## LaCuSi2 (#63)
r²SCAN results
real part of the relative permittivity at 633 nm: -0.04
imaginary permittivity ε″ at 633 nm: 20

## NiPd2Zn3 (#164)
r²SCAN results
real part of the relative permittivity at 633 nm: -4.9
imaginary permittivity ε″ at 633 nm: 14

## MoGeAs (#12)
r²SCAN results
real part of the relative permittivity at 633 nm: 19
imaginary permittivity ε″ at 633 nm: 15

## HfAu4Zn5 (#123)
r²SCAN results
real part of the relative permittivity at 633 nm: -12
imaginary permittivity ε″ at 633 nm: 14

## Rh2ZnSn (#123)
r²SCAN results
real part of the relative permittivity at 633 nm: 0.24
imaginary permittivity ε″ at 633 nm: 16

## LiBaAgAs2 (I-4m2)
r²SCAN results
real part of the relative permittivity at 633 nm: 10
imaginary permittivity ε″ at 633 nm: 11

## V2Ir3Pt (#65)
r²SCAN results
real part of the relative permittivity at 633 nm: 1.4
imaginary permittivity ε″ at 633 nm: 45

## Ta5Ga2Ge (#140)
r²SCAN results
real part of the relative permittivity at 633 nm: 3.3
imaginary permittivity ε″ at 633 nm: 19

## Sr2Ni3PtSb4 (#115)
r²SCAN results
real part of the relative permittivity at 633 nm: -2.6
imaginary permittivity ε″ at 633 nm: 9.3

## ScCuP2 (P4/nmm)
r²SCAN results
real part of the relative permittivity at 633 nm: 1.8
imaginary permittivity ε″ at 633 nm: 17

## Y2Ir3Si (#194)
r²SCAN results
real part of the relative permittivity at 633 nm: 1.5
imaginary permittivity ε″ at 633 nm: 17

## Ir2In3 (Immm)
r²SCAN results
real part of the relative permittivity at 633 nm: -3.5
imaginary permittivity ε″ at 633 nm: 11